compound; symmetry; theory; result
YMn3Au2; P6/mmm, no. 191; r2SCAN; "unit cell volume 113.3 Å³; number of atoms in the cell 6"
Nb6NiPt; Pm-3, no. 200; MS1; "unit cell volume 133.0 Å³; number of formula units Z 1"
chalcopyrite ZnSiN2; -; r2SCAN; unit cell volume (16 atoms) 163.7 Å³
TmFePt4; F-43m, no. 216; r2SCAN; "unit cell volume (Z = 4) 414.5 Å³; volume per atom 17.27 Å³"